Ge9O3N10 in P63; r2SCAN; unit cell volume 561.0 Å³; number of formula units Z 2
Au4CuGaAs in #123; r2SCAN-L; unit cell volume (7 atoms) 126.6 Å³
wurtzite MgTe in P63mc; r2SCAN; volume of the unit cell 135.1 Å³; number of formula units Z 2
CaMnP2O7 in P-1; r2SCAN+U; cell volume V (Z = 2) 260.5 Å³; volume per atom 11.84 Å³